First-principles data

PBE0 predicts that C on Al's site next to Si on Al's site in alpha-Al2O3 (R-3c) has a pair binding energy (isolated defects minus complex) for (C(Al)-Si(Al))^{•••} from C(Al)^{••} + Si(Al)^{•} of -0.13 eV, a pair binding energy (isolated defects minus complex) for (C(Al)-Si(Al))^{••} from C(Al)^{•} + Si(Al)^{•} of 0.39 eV, a pair binding energy (isolated defects minus complex) for (C(Al)-Si(Al))^{•} from C(Al)^{×} + Si(Al)^{•} of 0.76 eV and a pair binding energy (isolated defects minus complex) for (C(Al)-Si(Al))^{×} from C(Al)′ + Si(Al)^{•} of 1.06 eV.

r²SCAN + SOC predicts that Ba3SnO (Imma) (remark: The undoped crystal's own electrons and holes change the coefficient by 10 μV/K or more up to 10¹⁹ per cm³ at 300 K, up to 10²⁰ at 600 K and up to 10²⁰ at 900 K, and the second set's often at heavier doping and lower temperature too. Those values hang on the gap, and on giving electrons and holes the same relaxation time. r2SCAN can close a real gap) has an intrinsic thermopower at 300 K with a scattering rate proportional to the density of states of 32 μV K⁻¹, an intrinsic thermopower at 600 K with a scattering rate proportional to the density of states of 57 μV K⁻¹ and an intrinsic thermopower at 900 K with a scattering rate proportional to the density of states of 48 μV K⁻¹.

DFT (r2SCAN) predicts that YPtSn (F-43m) has a heat of formation of -1.14 eV/atom.

DFT (r2SCAN) gives ZrSrP2O8 (C2/m, No. 12) an electron effective mass m* of 1.93 m_e.

DFT (PBEsol) predicts that GaAlFe6Ge4 (Immm, No. 71) has a bulk modulus B_0 of 163 GPa.

r²SCAN+U predicts that SnCu3Cs2F12 (R-3m, No. 166) has a Bader partial charge averaged over Cs sites of 0.95 e, a Bader partial charge averaged over Cu sites of 1.45 e, a Bader partial charge averaged over Sn sites of 2.82 e and a Bader partial charge averaged over F sites of -0.76 e.

r²SCAN with HSE06 band edges gives a film of WSi2 on Si(001) (remark: this method failed its lab check) a Φ_Bn of 0.61 eV and a Φ_Bp of 0.51 eV. Measurements on WSi2 on Si find a Schottky barrier for electrons of 0.65 eV (n-type) and a Schottky barrier for holes of 0.43 eV (p-type Si).

DFT (LDA) gives the (11-20) surface of Mo2C (R-3m) (10.4 Å film) a D(E) averaged from about 0.2 eV below to about 0.2 eV above E_F of 0.891 states/eV per atom.

DFT (r2SCAN) gives Pt4HfCa2Si3 (P-4m2, No. 115) a distance between the nearest platinum and silicon atoms of 2.38 Å, a distance between the nearest hafnium and platinum atoms of 2.63 Å and a distance between the nearest calcium and silicon atoms of 3.16 Å.

DFT (r2SCAN) predicts that the Fe7W6(01-12) surface (R-3m, No. 166) (terminated by half a plane of Fe over W, Fe and W2Fe2) has an outward relaxation of surface Fe atoms relative to the slab center of -0.05 Å.

BLYP gives Sn2V (Fddd, No. 70) a theoretical band gap of 0.00 eV.

DFT (r2SCAN) gives TcSrO3 (Pnma, No. 62) an electron effective mass m* of 0.55 m_e.

DFT (r2SCAN) predicts that BeCdTe2 (Cm, No. 8) (remark: signs depend on the cell's orientation) has a second-order non-linear optical coefficient d11 of 30.8 pm/V, a second-order non-linear optical coefficient d32 of -22.6 pm/V, a second-order non-linear optical coefficient d13 of -22.0 pm/V, a second-order non-linear optical coefficient d33 of 21.2 pm/V, a second-order non-linear optical coefficient d31 of 14.5 pm/V and a second-order non-linear optical coefficient d12 of -12.3 pm/V.

hybrid DFT (HSE06) gives the (001) surface of Ge8Se7S (P-1) (ending in 4 Ge over Se3S, from the bulk band edges) an E_vac − E_VBM of 4.99 eV.

DFT (r2SCAN) predicts that InI3 (C2/m, No. 12) has a G-modulus of 5 GPa and a Young modulus of 13 GPa.

r²SCAN+rVV10 gives Bi3SbTe4Se2 (R-3m, No. 166) a magnetization M of 0.00 μB per atom.

r²SCAN+rVV10 gives CsICl3 (I4/mmm) an E_above_hull of 94 meV per atom, an atomisation energy per atom of 2.35 eV/atom, a ρ_calc of 3.15 g/cm3 and a DFT+SOC formation energy of -1.124 eV/atom.

DFT (r2SCAN) predicts that Rh5Zr2Hf (Pbam, No. 55) has a Bader partial charge averaged over Hf sites of 1.68 e, a Bader partial charge averaged over Zr sites of 1.70 e and a Bader partial charge averaged over Rh sites of -1.02 e.

DFT (r2SCAN) gives AuCu6Pt (P4/mmm, No. 123) a 5d orbital population per Pt atom (occupied states) of 9.3, a band center ε_5d − E_F of occupied Pt states of -3.27 eV, a 3d orbital population per Cu atom (occupied states) of 9.8, a band center ε_3d − E_F of occupied Cu states of -2.60 eV, a 5d orbital population per Au atom (occupied states) of 9.7 and a band center ε_5d − E_F of occupied Au states of -5.17 eV.

r²SCAN+rVV10 predicts that C14H10CuN6O4 (Cc, No. 9) has a 2p orbital population per N atom (occupied states) of 3.2, a VBM-referenced center of mass of the occupied N 2p partial DOS of -5.86 eV, a 1s orbital population per H atom (occupied states) of 0.6 and a VBM-referenced center of mass of the occupied H 1s partial DOS of -6.64 eV.

MACE-MPA-0 (machine-learned potential) predicts that BaAu2GeS2Se2 (P21212) has a volume per atom of 28.0 Å3/atom.

hybrid DFT (HSE06) predicts that ordered ZnS0.75Te0.25 (Pmm2, No. 25) has a theoretical band gap of 2.36 eV.

HSEsol predicts that TlCu11Nb4Te16 (I-42m) has a magnetization M of 0.00 μB per atom.

r²SCAN shifted to the HSE06 gap gives SnZnRbCs (P21/m, No. 11) a theoretical absorption onset energy minus bandgap of 0.07 eV, a direct absorption edge (α = 10 μm⁻¹) of 1.67 eV, a coefficient of direct absorption for 589 nm light of 36 per μm and a maximum theoretical PV efficiency for a 0.5-micrometer-thick absorber (direct absorption only) of 24.3 %.

BEEF-vdW gives the Cu3Pd(0001) surface (P63/mmc, No. 194) (8.4-Å-thick slab) (remark: doubtful) a D(E) averaged from about 0.2 eV below to about 0.2 eV above E_F of 0.336 states/eV per atom.

r²SCAN+rVV10 gives CdPb3I2Cl6 (C2/m, No. 12) a Bader partial charge averaged over Pb sites of 1.23 e, a Bader partial charge averaged over Cd sites of 1.24 e, a Bader partial charge averaged over I sites of -0.47 e and a Bader partial charge averaged over Cl sites of -0.66 e.

DFT (r2SCAN) gives BaBi2F8 (C2/m) an n-type DOS effective mass of 1.4 m_e, an effective density of states at the conduction band edge at 300 K of 4.2e+19 per cm³, an energy of the next conduction band above the lowest one of 1.00 eV, a hole effective mass m_p* of 1.8 m_e, a hole DOS effective mass of 2.8 m_e and a valence-band effective DOS at 300 K of 1.2e+20 per cm³.

r²SCAN + SOC gives positive charge carriers (holes) in 1T-HfS2 (P-3m1, No. 164) (remark: The undoped crystal's own electrons and holes change the coefficient by 10 μV/K or more up to 10¹⁸ per cm³ at 900 K, and the second set's often at heavier doping and lower temperature too. Those values hang on the gap, and on giving electrons and holes the same relaxation time. r2SCAN usually makes a gap too narrow. HSE06 gives these bands a gap of 1.84 eV) a maximum PF/τ at 300 K of 12 ×10¹⁰ W/(m K² s), a maximum PF/τ at 600 K of 28 ×10¹⁰ W/(m K² s) and a maximum PF/τ at 900 K of 55 ×10¹⁰ W/(m K² s).

r²SCAN with HSE06 band edges gives Sr on Y's site in SrY2Si3O10 (P-1) (site 2i at 0.36 0.75 0.99) (remark: further charges may be stable) a zero-phonon transition energy for electron capture by the q = 0 defect of 5.27 eV, a reorganisation energy λ for electron capture by a centre of charge 0 of 1.43 eV, a mean phonon energy E_ph for capture of an electron by the 0 charge state of 70 meV, a Huang–Rhys factor S (lower bound, electron capture, q = 0) of 20.3, a classical electron capture barrier ΔE_b (initial charge 0) of 2.57 eV and a vertical emission energy for radiative electron capture by the 0 state of 3.84 eV.

DFT (PBEsol) predicts that CaNiMnGe2 (I-4m2) has a frequency of the lowest Γ-point optical mode (negative values denote imaginary frequencies) of 110.8 cm^-1.

DFT (r2SCAN) gives Ca3AuN (Pm-3m) a bulk modulus B_0 of 60 GPa.

hybrid DFT (HSE06) gives BaMoO4Cl (C2/m) a theoretical band gap of 4.04 eV.